Computed values

Calculations on hexagonal La2PtAs2 (space group No. 194) with r2SCAN+rVV10 (remark: metallic, and in good metals electrons carry most of the heat) yield a bulk modulus divided by modulus of rigidity of 2.25, a longitudinal sound velocity of 4.28 km s⁻¹, a transverse wave speed cT of 2.26 km s⁻¹, an average sound velocity of 2.53 km s⁻¹, a T_Debye of 257 K and a lower limit of lattice thermal conductivity of 0.57 W m⁻¹ K⁻¹.
Calculations on Ca3Mg2V3O12 (space group I41/acd) with r2SCAN+U yield a bulk modulus divided by modulus of rigidity of 1.89, a longitudinal sound velocity of 7.49 km s⁻¹, a transverse wave speed cT of 4.18 km s⁻¹, an average sound velocity of 4.65 km s⁻¹, a T_Debye of 605 K and a lower limit of lattice thermal conductivity of 1.7 W m⁻¹ K⁻¹.
Calculations on Co2PtSi2 (space group P4/mbm) with DFT-r2SCAN (remark: metallic, and in good metals electrons carry most of the heat) yield a bulk modulus divided by modulus of rigidity of 2.62, a longitudinal sound velocity of 5.82 km s⁻¹, a transverse wave speed cT of 2.93 km s⁻¹, an average sound velocity of 3.29 km s⁻¹, a T_Debye of 432 K and a lower limit of lattice thermal conductivity of 1.3 W m⁻¹ K⁻¹.
With DFT-r2SCAN, we obtain for V2FeNiIr2Al2 (space group P-4m2) (remark: metallic, and in good metals electrons carry most of the heat) a bulk modulus divided by modulus of rigidity of 3.29, a longitudinal sound velocity of 5.39 km s⁻¹, a transverse wave speed cT of 2.51 km s⁻¹, an average sound velocity of 2.82 km s⁻¹, a T_Debye of 358 K and a lower limit of lattice thermal conductivity of 1.0 W m⁻¹ K⁻¹.
Calculations on tetragonal TaRhIrGa (space group No. 119) with DFT-r2SCAN (remark: metallic, and in good metals electrons carry most of the heat) yield a bulk modulus divided by modulus of rigidity of 2.77, a longitudinal sound velocity of 5.02 km s⁻¹, a transverse wave speed cT of 2.48 km s⁻¹, an average sound velocity of 2.78 km s⁻¹, a T_Debye of 337 K and a lower limit of lattice thermal conductivity of 0.92 W m⁻¹ K⁻¹.
With r2SCAN+rVV10, we obtain for CsRbGeS3 (space group C2/m) a bulk modulus divided by modulus of rigidity of 2.11, a longitudinal sound velocity of 3.05 km s⁻¹, a transverse wave speed cT of 1.64 km s⁻¹, an average sound velocity of 1.83 km s⁻¹, a T_Debye of 173 K and a lower limit of lattice thermal conductivity of 0.35 W m⁻¹ K⁻¹.
Calculations on tetragonal Sc2Fe3Si5 (space group No. 128) with DFT-r2SCAN (remark: metallic, and in good metals electrons carry most of the heat) yield a bulk modulus divided by modulus of rigidity of 1.40, a longitudinal sound velocity of 7.91 km s⁻¹, a transverse wave speed cT of 4.79 km s⁻¹, an average sound velocity of 5.29 km s⁻¹, a T_Debye of 664 K and a lower limit of lattice thermal conductivity of 1.7 W m⁻¹ K⁻¹.
Calculations on tetragonal Ag2MnAlSe4 (space group No. 82) with r2SCAN+rVV10 (remark: metallic, and in good metals electrons carry most of the heat) yield a bulk modulus divided by modulus of rigidity of 6.08, a longitudinal sound velocity of 3.71 km s⁻¹, a transverse wave speed cT of 1.36 km s⁻¹, an average sound velocity of 1.55 km s⁻¹, a T_Debye of 159 K and a lower limit of lattice thermal conductivity of 0.42 W m⁻¹ K⁻¹.